Simulation summary

Calculations on Ni6PtGe [P-6m2] (ferromagnetic) with r2SCAN yield a net spin moment of 0.43 Bohr magnetons per atom. With r2SCAN+U, we obtain for Cs2UBr4F2 [C2/m] a ⟨V_Bader⟩(Cs) of 39.9 Å3, a ⟨V_Bader⟩(U) of 19.4 Å3, a ⟨V_Bader⟩(Br) of 42.1 Å3 and a ⟨V_Bader⟩(F) of 19.7 Å3. Calculations on Sc6Se5S [C2/m] with r2SCAN yield a theoretical energy gap of 0.00 eV. Calculations on MoZrO4 [C2/m] with r2SCAN+U yield a F_vib(50 K) of 67 meV per atom, a F_vib(100 K) of 66 meV per atom, a F_vib(200 K) of 58 meV per atom, a F_vib(298 K) of 43 meV per atom, a F_vib(600 K) of -40 meV per atom and a F_vib(1000 K) of -204 meV per atom. With r2SCAN, we obtain for the (103) facet of CuIrSc [Imma] a vacuum work function of 4.03 eV. With LDA, we obtain for Pd4Au4Ge [I4/mmm] a density of states within about 0.2 eV of the Fermi energy of 0.403 states/eV per atom. Calculations on ScCrB2O6 [R-3] with r2SCAN+U yield an energy above the convex hull of 2 meV per atom and a crystallographic density Dx of 3.81 g cm⁻³. With r2SCAN, we obtain for Y6Si2C [P2_1/c] a shear modulus of elasticity of 37.6 GPa, a Young modulus of 94.2 GPa, a Poisson ratio (ν) of 0.25, a crystallographic density Dx of 4.42 g cm⁻³, a B of 63.0 GPa and an AU of 0.57. Calculations on Er2SrS4 [Pnma] (temp. 300 K) with r2SCAN yield a cubic anharmonic force as a percentage of the harmonic force at classical thermal displacements of 18, a percentage of the inverse lifetime of heat-carrying phonons due to four-phonon collisions of 7 and a percent of lattice heat conduction due to interband phonon tunneling of 7. Calculations on Y2PtGa3 [Fmmm] with r2SCAN yield a R(450 nm) of 41 %, a R(550 nm) of 49 %, a R(633 nm) of 53 % and a R(650 nm) of 53 %. With r2SCAN, we obtain for ZnSeF [C2] (remark: without LO-TO splitting) a maximum zone-center phonon frequency (no LO-TO splitting) of 501 cm-1. Calculations on K on Ba's site in Ba3W2O9 [R-3c] with r2SCAN with HSE06 band edges yield a PL band width W(300 K) for electron capture by the 0 state of 0.72 eV. Calculations on Nb4KO6 [P4/mmm] with r2SCAN yield a real dielectric function ε1(633 nm) of 5.9 and an imaginary part of the dielectric function at 633 nm of 13. With Boltzmann equation in PBEsol, we obtain for calcite-type GaBO3 (temperature: 300, grain: 20) an average phonon thermal conductivity at room temperature from Boltzmann transport with the PBEsol functional of 16.05 W m⁻¹ K⁻¹, a lowest directional κL at room temperature from the PBEsol phonon Boltzmann transport equation of 15.83 W m⁻¹ K⁻¹, a ratio of highest to lowest directional lattice thermal conductivity at room temperature from the Boltzmann transport equation with PBEsol of 1.04, an average fractional linewidth Γ/ω at room temperature from the phonon BTE with PBEsol force constants of 1.16 %, a ratio of off-diagonal to total phonon thermal conductivity at room temperature in a PBEsol BTE calculation of 2.24 % and a κl,avg (300 K, grain size 20 nm, BTE/PBEsol) of 6.50 W m⁻¹ K⁻¹. With r2SCAN, we obtain for AgZn2Ga4 [P1] a Fermi-level DOS projected onto Ag 4d orbitals (per eV per Ag atom) of 0.066, a Fermi-level DOS projected onto Zn 3d orbitals (per eV per Zn atom) of 0.010, a Fermi-level DOS projected onto Ga 4s orbitals (per eV per Ga atom) of 0.095 and a Fermi-level DOS projected onto Ga 4p orbitals (per eV per Ga atom) of 0.31. With r2SCAN with HSE06 band edges, we obtain for a Mo-on-Zn antisite (MoZn) in MoZnSr2O6 [I4/m] (in the growth regime where the defect forms most readily) (remark: further charges may be stable) a formation energy at the VBM for charge state +4 of -12.74 eV, a formation energy at the VBM for charge state +2 of -6.05 eV and a formation energy at the VBM for charge state +1 of -2.85 eV. Calculations on xenotime-type ErAsO4 with r2SCAN shifted to the HSE06 gap (remark: 4f levels left out) yield an E_onset (direct absorption, α = 1/μm) of 6.41 eV, a theoretical onset energy in excess of the band gap Eg of 0.35 eV, an E_onset (direct absorption, α = 10/μm) of 7.23 eV, an α at 589 nm (direct transitions only) of 0.00 per μm and a η_max of an ideal 0.5 μm thick solar cell (direct transitions only) of 0.0 %. With r2SCAN, we obtain for LaRhGa6 [P4/mmm] a crystallographic density Dx of 7.32 g cm⁻³, an energy above the convex hull of competing phases of -1 meV per atom, a crystal binding energy relative to isolated atoms of 3.90 eV per atom and a density of states at the Fermi level of 0.31 per eV per atom. Calculations on C24H16Cl2Cu2N2O2 [P-1] with r2SCAN+rVV10 yield a chlorine electric field gradient (Vzz) of 6.75 ×10²¹ V/m², a Cl-site field-gradient asymmetry parameter of 0.90, a magnitude of the Cl quadrupole coupling constant of 13.3 MHz and a highest Cl NQR frequency of 7.51 MHz. Calculations on Ga3Pt4Ba2Ge [P-4m2] with r2SCAN yield a number of electrons in occupied 4p states per Ga atom of 2.2, a Ga 4p-band center vs. EF (occupied states) of -3.26 eV, a number of electrons in occupied 4s states per Ge atom of 1.5, a Ge 4s-band center vs. EF (occupied states) of -8.46 eV, a number of electrons in occupied 4p states per Ge atom of 2.9 and a Ge 4p-band center vs. EF (occupied states) of -3.23 eV. Calculations on CuCa2Ge6 [Amm2] with r2SCAN yield a spectral width of the indefinite-permittivity range of 0.29 eV and a mean ε2 over 800–2500 nm (interband only, no Drude term) of 34. Calculations on a random alloy of CaSr3IrO6 [R-3c] with r2SCAN yield a heat of formation of -2.52 eV per atom. Calculations on PtRu2N10H30Cl10 [C2/m] with r2SCAN+rVV10 yield an energy above the convex hull of 46 meV per atom, a crystal binding energy relative to isolated atoms of 3.45 eV per atom, a crystallographic density Dx of 2.67 g cm⁻³ and an E_form (SOC) of -0.612 eV per atom. With r2SCAN, we obtain for U2SbO2 [I4/mmm] a real dielectric function ε1(633 nm) of 4.8 and an imaginary part of the dielectric function at 633 nm of 8.6.